ZrMn6Ga6 (space group Immm) by PBE => conventional cell volume 367.1 Å³, number of formula units Z 2
Zn3N2 (space group R-3c) by vdW-DF-cx => conventional cell volume (hexagonal axes, 30 atoms) 338.5 Å³
Cs2H6SnO6 (space group R-3) by LDA => conventional cell volume (hexagonal axes, 45 atoms) 518.1 Å³
LaSO (space group Cmce) by MACE-MPA-0+D3(BJ) (machine-learned potential) => conventional cell volume (Z = 8) 458.3 Å³
PdPtCu (space group R3m) by r2SCAN => conventional cell volume (hexagonal axes) 126.6 Å³, number of formula units Z 3
SrLaNiO4 (space group Cmcm) by r2SCAN => conventional cell volume 360.6 Å³, number of atoms in the cell 28
hafnium germanate (space group I4_1/a) by r²SCAN+rVV10 => conventional cell volume (24 atoms) 246.2 Å³
Sr4TiRuO8 (space group Cmmm) by r2SCAN => conventional cell volume 384.4 Å³, number of formula units Z 2